Nb5Mo4Al (P4/mmm) by PET-OMat-S (machine-learned potential) -> cell volume 169.8 Å³, number of atoms in the cell 10
TaV7W2Cr2 (No. 107) by HSE06 -> unit-cell volume 326.2 Å³, number of atoms in the cell 24
InAlPAs (No. 160) by r²SCAN -> volume of the unit cell (hexagonal axes, 24 atoms) 582.9 Å³, volume per atom 24.29 Å³
LaAgMg3In2 (No. 115) by PBEsol+D3(BJ) -> cell volume V (Z = 1) 162.6 Å³
HgNiO2 (No. 194) by r2SCAN+U -> unit cell volume (Z = 4) 207.0 Å³
Rh4NiIrAl6 (No. 139) by PET-OMat-S (machine-learned potential) -> unit cell volume (Z = 2) 320.8 Å³
Al4NAs2Sb (No. 82) by PBEsol -> unit cell volume 321.6 Å³, number of formula units Z 2, volume per atom 20.10 Å³
Mo6SiAs (No. 200) by r²SCAN -> conventional cell volume (8 atoms) 118.3 Å³
wurtzite InP (P63mc) by SevenNet-l3i5 (machine-learned potential) -> volume of the conventional unit cell (Z = 2) 105.8 Å³
Rb2CF6 (No. 121) by r²SCAN -> unit cell volume (Z = 2) 334.4 Å³
HfTiSe2Te2 (No. 8) by r2SCAN+D3(BJ) -> conventional cell volume 318.3 Å³, number of formula units Z 2, volume per atom 26.53 Å³
TlBa2NbO6 (No. 38) by HSE06 -> cell volume V 308.8 Å³, number of formula units Z 2
CdZn3SeTe3 (R3m) by N12 -> cell volume (hexagonal axes, 24 atoms) 677.6 Å³
Ga3Al4SbAs6 (No. 5) by HSE06 -> cell volume V (56 atoms) 1328 Å³
TiRhSi (No. 62) by r²SCAN -> unit cell volume 171.9 Å³, number of atoms in the cell 12, volume per atom 14.33 Å³
NaLiScSbS4 (No. 10) by HSE06 -> unit cell volume (8 atoms) 161.7 Å³